| Formula | Space group | Theory | Result |
|---|---|---|---|
| Rh2SrZn | R-3m | optPBE-vdW | volume of the conventional unit cell (hexagonal axes, 12 atoms) 273.2 Å³ |
| PdY | Cmcm | r2SCAN | unit cell volume (8 atoms) 178.4 Å³ |
| CMoSiW | P3m1 | r2SCAN | unit-cell volume 50.05 Å³; number of formula units Z 1 |
| Cu3KO2 | P2 | r2SCAN | unit cell volume 187.7 Å³; number of atoms in the cell 12 |
| CdCl2IIn | P21/m | r²SCAN+rVV10 | cell volume 300.3 Å³; number of formula units Z 2; volume per atom 30.03 Å³ |
| hcp Pd | - | GFN1-xTB (tight binding) | unit cell volume 31.75 Å³; number of atoms in the cell 2 |
| AgHf2 | Cmcm | PBEsol | unit cell volume (Z = 4) 233.8 Å³ |
| Ca2HfS4 | Pbam | PBEsol | volume of the conventional unit cell (Z = 2) 306.0 Å³ |
| FSeY | Pnma | r²SCAN+D4 | cell volume V 256.2 Å³; number of atoms in the cell 12 |
| Gd2Zr2O7 | C2/m | r2SCAN | cell volume 369.4 Å³; number of formula units Z 2 |
| Ca2AlTaO6 | R-3 | HSE06 | unit cell volume (hexagonal axes, 30 atoms) 333.0 Å³ |
| La3Tl | Pm-3m | r2SCAN | unit cell volume (Z = 1) 130.9 Å³ |